Calculated properties

Formula, Symmetry, Functional, Remark, Result
trigonal SrCu2As2, P-3m1, r²SCAN, -, volume of the unit cell (5 atoms) 103.1 Å³; volume per atom 20.62 Å³
antiperovskite Sc3InN, -, PBEsol, -, volume of the unit cell 86.10 Å³; number of atoms in the cell 5
hexagonal Mg3Y3AgCuZn, P-6, PET-OMat-S (machine-learned potential), -, volume of the unit cell 203.3 Å³; number of formula units Z 1; volume per atom 22.58 Å³
trigonal Ga2BNAs2, P3m1, vdW-DF2, -, volume of the unit cell 211.7 Å³; number of formula units Z 2
rhombohedral CdMnTe2, R3m, LDA, not the ground state, "volume of the unit cell (hexagonal axes, Z = 3) 378.7 Å³"
MnS6Br2, C2/m, r2SCAN+rVV10, -, volume of the unit cell 429.8 Å³; number of atoms in the cell 18; volume per atom 23.88 Å³
orthorhombic Ag2Nb(S2)(P2S6), Pnma, rev-vdW-DF2, -, volume of the unit cell (Z = 8) 2195 Å³
ZrZnAg, P4/nmm, HSE06, -, volume of the unit cell (6 atoms) 111.0 Å³
monoclinic ordered Ge0.5Si0.5O2, C2, PBE+D3(BJ), -, volume of the unit cell (24 atoms) 367.7 Å³
tetragonal SmSF, P4/nmm, r²SCAN, -, volume of the unit cell 103.3 Å³; number of formula units Z 2
ZrSiC2, P63mc, r²SCAN, -, volume of the unit cell (Z = 2) 106.9 Å³; volume per atom 13.37 Å³
monoclinic In2SiO5, C2/c, PBE0, -, volume of the unit cell 797.4 Å³; number of atoms in the cell 64
orthorhombic ordered Sn0.5Si0.5O2, Cmmm, SevenNet-0+D3(BJ) (machine-learned potential), -, volume of the unit cell 121.0 Å³; number of atoms in the cell 12
monoclinic Zr2PtGe2, C2/m, r²SCAN, -, volume of the unit cell 362.8 Å³; number of atoms in the cell 20
orthorhombic ZrPbPBr, Pmn2_1, PBE+D3(BJ), -, volume of the unit cell (8 atoms) 196.7 Å³; volume per atom 24.59 Å³
monoclinic Fe4NiPd3B8, Cm, revPBE, -, volume of the unit cell 286.4 Å³; number of formula units Z 2